DFT results

| formula | space group | system | experiment | theory | remark | result |
|---|---|---|---|---|---|---|
| NbTaGa | P6₃/mmc | - | - | r2SCAN | - | N(E) within ~0.4 eV of EF 0.684 states/eV per atom |
| KAgIn₂Se₄ | R3̄m | - | - | r2SCAN+rVV10 | - | net magnetization 0.00 μB/atom |
| CsNaTe | P4/nmm | - | - | r2SCAN+rVV10 | - | average Bader charge of Cs 0.73 e; average Bader charge of Na 0.81 e; average Bader charge of Te -1.55 e |
| SrAgBiS₃ | P2₁/m | - | - | r2SCAN+rVV10 | - | zz component of the Bi electric-field-gradient tensor in its principal axis system -11.5 ×10²¹ V/m²; EFG asymmetry (Bi) 0.13; Bi quadrupolar coupling magnitude 118 MHz; highest nuclear quadrupole resonance frequency of bismuth 19.6 MHz |
| inverse spinel MgGa₂O₄ | P4₁22 | (1 1 0)-oriented surface, top layer half a layer of Ga, then MgGaO₄ | - | r2SCAN | - | unoccupied surface-state depth (Ec − Ess) 0.14 eV; isotropic part of the surface stress tensor (positive for tension) 2.7 N/m |
| Sr₂Cu₆Zn₃ | R3̄c | - | - | r2SCAN | - | ħω_p (intraband, unscreened) 4.77 eV; unscreened plasma energy (minimum over polarisation directions) 4.68 eV; position of the lowest plasmon resonance 11.01 eV; LSPR quality factor −ε′/ε″ (λ = 633 nm) 0.74; percentage of solar radiation absorbed by an opaque slab 30 %; light transmittance τv of a 10 nm layer 30 % |
| In7Cr9S24 | Cm | - | - | r2SCAN | - | elastic constant C44 26.6 GPa; elastic constant C55 28.9 GPa; elastic constant C66 34.7 GPa; elastic constant C15 -10.7 GPa; elastic constant C25 9.6 GPa; elastic constant C35 -2.0 GPa |
| Fm-3m PbS(110) on Pbca ZnSb(010) | - | - | - | r2SCAN+rVV10 | - | ideal work of separation (W_sep) 0.57 J m-2; shortest nearest-neighbour distance across the interface 2.29 Å |
| stannite-type Cu₂HgSiTe₄ | - | - | - | r2SCAN with spin–orbit coupling | The undoped crystal's own electrons and holes change the coefficient by 10 μV/K or more up to 10¹⁸ per cm³ at 300 K, up to 10¹⁹ at 600 K and up to 10²⁰ at 900 K, and the second set's often at heavier doping and lower temperature too. Those values, of which some even have their sign reversed, hang on the gap, and on giving electrons and holes the same relaxation time. r2SCAN usually makes a gap too narrow. HSE06 gives these bands a gap of 0.65 eV | intrinsic Seebeck coefficient at 300 K with DOS scattering -276 μV K⁻¹; intrinsic Seebeck coefficient at 600 K with DOS scattering -178 μV K⁻¹; intrinsic Seebeck coefficient at 900 K with DOS scattering -142 μV K⁻¹ |
| Pr2MgNi2 | P4/mbm | - | - | r2SCAN | - | praseodymium 5d density of states at the Fermi energy per eV per praseodymium atom 0.91; nickel 3d density of states at the Fermi energy per eV per nickel atom 0.39 |
| TiFe₂Cd | P4/mmm | - | - | r2SCAN | doubtful: it relaxed to a cell whose proportions differ from the given one's by over 8% | heat of formation 0.14 eV/atom |
| amorphous Ge₃₀Te₂₆S₂₄Se₂₀ | - | - | - | r2SCAN+rVV10 | a learned potential made the glass | phonon heat capacity Cv(100 K) in the harmonic approximation 0.207 J/(g K); phonon heat capacity Cv(150 K) in the harmonic approximation 0.251 J/(g K); phonon heat capacity Cv(200 K) in the harmonic approximation 0.274 J/(g K); phonon heat capacity Cv(250 K) in the harmonic approximation 0.288 J/(g K); phonon heat capacity Cv(300 K) in the harmonic approximation 0.296 J/(g K); phonon heat capacity Cv(400 K) in the harmonic approximation 0.305 J/(g K) |
| cubic La₂O₃ (110) on cubic ZnGa₂O₄ (110) | - | - | - | r2SCAN+rVV10 with HSE06 band edges | - | valence band lineup (film measured from the substrate) 1.14 eV; conduction band lineup (film measured from the substrate) 1.63 eV |
| Pb₃Cd₃(BO₃)₄ | P6₃/m | - | - | r2SCAN | - | electron band mass 1.30 m_e |
| Ru7Al | Fm-3m | - | - | PBEsol | - | EPC constant λ 0.836; electron MFP at 300 K 3.336 nm |
| GaAs | Cmc2₁ | - | GaAs (F-43m): shear modulus = 46.6 GPa, Poisson's ratio = 0.23, longitudinal speed of sound = 5.24 km/s, transverse speed of sound = 3.35 km/s (single crystal, 300 K, piezoelectrically active shear mode), Debye temperature = 360 K (300 K); GaAs (zincblende, F-43m): Young's modulus = 120 GPa | r2SCAN | - | G_VRH 46.67 GPa; Young's modulus E in the Hill approximation 115.2 GPa; νH 0.234; polycrystalline longitudinal sound velocity 5.047 km s⁻¹; transverse sound velocity vt of the polycrystalline aggregate 2.974 km s⁻¹; Debye temperature from elastic wave velocities 346.2 K |